DFT results

[r²SCAN] In₃IrPdTi₃ in P6̄: unit cell volume = 143.4 Å³, number of formula units Z = 1
[SevenNet-l3i5 (machine-learned potential)] Y2Sc3BN6 in P3m1: conventional cell volume = 139.3 Å³, number of atoms in the cell = 12
[PBEsol] TiNbCo5Al in Pmm2: unit-cell volume (8 atoms) = 94.22 Å³
[PBE] CrMnS₄ in Cmmm (remark: not the ground state): unit cell volume = 209.3 Å³, number of formula units Z = 2, volume per atom = 17.44 Å³
[PBE] pyrochlore AgO₃Ta in Fd3̄m: unit cell volume (80 atoms) = 1167 Å³
[SevenNet-l3i5 (machine-learned potential)] Ga₂MgO₃Se in P1: volume of the unit cell (7 atoms) = 112.4 Å³, volume per atom = 16.06 Å³
[HISS] Pt₅S in C2/m: cell volume (12 atoms) = 183.8 Å³
[PET-OMat-S (machine-learned potential)] Ge₇Si in P4̄3m: volume of the conventional unit cell = 187.4 Å³, number of formula units Z = 1